Simulation summary

Q: What does r2SCAN meta-GGA give for LuMgNO (P4/mmm) (on the lattice of LuFeNO)?
A: The lowest q = 0 optical phonon frequency ν_opt (minus sign if imaginary) is -59.22 cm^-1.

Q: What does r2SCAN meta-GGA give for Sn2GeSi7 (R3m)?
A: The lowest q = 0 optical phonon frequency ν_opt (minus sign if imaginary) is 49.03 cm^-1, the average lattice thermal conductivity at room temperature is 43.63 W m-1 K-1, the in-plane (⊥ c) lattice thermal conductivity at room temperature is 53.48 W m-1 K-1, the lattice thermal conductivity in the c direction at room temperature is 23.95 W m-1 K-1 and the isotropic average of the lattice thermal conductivity tensor at room temperature in the absence of isotopic disorder is 51.38 W m-1 K-1.